First-principles data

[r2SCAN+rVV10] KHfSe2F [P21/m]: 3p orbital population per K atom (occupied states) = 6.0, band center ε_3p − E_VBM of occupied K states = -12.96 eV, 5d orbital population per Hf atom (occupied states) = 2.2, band center ε_5d − E_VBM of occupied Hf states = -3.08 eV, 4p orbital population per Se atom (occupied states) = 4.7, band center ε_4p − E_VBM of occupied Se states = -1.85 eV
[r2SCAN meta-GGA] Ag2OsSc8 [C2/m, no. 12]: absorptance averaged over the solar spectrum in the opaque limit = 48 %, visible light transmittance of a 10 nm film = 27 %, width of the hyperbolic frequency range = 0.00 eV, average imaginary part of the interband relative permittivity (800–2500 nm) = 34
[r2SCAN meta-GGA] Cr8Mn [I4/mmm, no. 139]: average Bader volume of Cr = 13.1 Å3, average Bader volume of Mn = 13.5 Å3
[r2SCAN + spin-orbit coupling] BaLaNiS3 [Cmcm, no. 63]: nickel orbital moment m_orb for S ∥ a = 0.046 μB, μ_orb of Ni (spins ∥ [−0.01 −0.03 1]) = 0.053 μB
[r2SCAN+rVV10] hafnium triselenide/In2Se3-tet heterobilayer: E_bind = 14.1 meV/Å^2, interlayer distance = 3.54 Å, interfacial dipole = -0.0192 eV
[HSE06 hybrid DFT] Ga7AlP8 [F-43m], (110) surface, ending in Ga4P4 over Ga3AlP4, from the bulk band edges: surface electron affinity (EA) = 3.56 eV
[r2SCAN meta-GGA] double perovskite O6SbSmSr2, T = 600 K: lattice thermal conductivity along the a axis = 1.7 W/mK, lattice thermal conductivity κ_l in the b direction = 1.6 W/mK, lattice part of the thermal conductivity along c = 1.6 W/mK
[r2SCAN+D4] rock-salt ytterbium monosulfide: heat of formation = -2.50 eV atom⁻¹ [measured: formation enthalpy = -97.9 kcal/mol (298 K)]
[HSE06 hybrid DFT] 4H-silicon carbide [P63mc, no. 186], Be replacing Si neighboring Ga replacing Si (remark: another spin is within 0.1 eV): net spin moment at charge 0 = 1 μB, net spin moment at charge -1 = 0 μB
[r2SCAN meta-GGA] BaIn3Ga [Cmcm]: mean Bader charge on barium atoms = 1.25 e, mean Bader charge on indium atoms = -0.26 e, mean Bader charge on gallium atoms = -0.48 e
[r2SCAN meta-GGA] F5TlZr [P21/c, no. 14]: Pugh's ductility index (B/G) = 2.65, P-wave velocity V_P = 3.48 km/s, v_t = 1.74 km/s, Debye sound velocity v_D = 1.95 km/s, Debye temperature = 236 K, κ_min = 0.64 W/mK
[r2SCAN+rVV10] BiCs3Te3 (310) [P213, no. 198] (remark: perhaps lowered by a distortion): surface energy σ = 0.26 J/m^2